Simulation summary

formula	space group	theory	MLIP harmonic C_V(298 K) [J/(mol K)]	measured
Sc2IrIn8	P4/mmm	a learned potential, harmonic, at constant volume, without any electrons' part, on a structure that the potential relaxed and DFT didn't	266	-
BiPtAlSe4	Pnma	PET-MAD, harmonic, at constant volume, on a structure that the potential relaxed and DFT didn't	163.8	-
CuSc7In6Se14	R3	a learned potential, harmonic, at constant volume, on a structure that the potential relaxed and DFT didn't	669	-
ZnSnSiO5	P-1	PET-MAD, harmonic, at constant volume, on a structure that the potential relaxed and DFT didn't	139.2	-
FeCd11As24	C222	a learned potential, harmonic, at constant volume, without any electrons' part, on a structure that the potential relaxed and DFT didn't	853	-
BaMoAgP3	Pm	PET-MAD, harmonic, at constant volume, on a structure that the potential relaxed and DFT didn't	135.6	-
Na4SrFe3P4O16	P21/c	a learned potential, harmonic, at constant volume, without any electrons' part, on a structure that the potential relaxed and DFT didn't	493	-
HfTi3Ir4GeSb3	P-4m2	a learned potential, harmonic, at constant volume, without any electrons' part, on a structure that the potential relaxed and DFT didn't	281	-
Pd3InAs3	Pm	PET-MAD, harmonic, at constant volume, on a structure that the potential relaxed and DFT didn't	165.9	-
Na2W2O7	Ima2	a learned potential, harmonic, at constant volume, without any electrons' part, on a structure that the potential relaxed and DFT didn't	209	Na2W2O7 (Cmce): heat capacity = 51.36 cal/(mol K) (298 K)
Sr3SnOS4	Pca21	PET-MAD, harmonic, at constant volume, on a structure that the potential relaxed and DFT didn't	205.2	-
Ag3CuZnBeSi2Se7S	P1	a learned potential, harmonic, at constant volume, without any electrons' part, on a structure that the potential relaxed and DFT didn't	362	-
Cu3Au-type Pt3Pb	-	a learned potential, harmonic, at constant volume, without any electrons' part, on a structure that the potential relaxed and DFT didn't	97.6	-
ZnSnF4	Cmc21	a learned potential, harmonic, at constant volume, without any electrons' part, on a structure that the potential relaxed and DFT didn't	132.6	-
HfTi2N4	C2/m	PET-MAD, harmonic, at constant volume, on a structure that the potential relaxed and DFT didn't	122.5	-
Hf4NiSi	I422	a learned potential, harmonic, at constant volume, without any electrons' part, on a structure that the potential relaxed and DFT didn't	141.6	-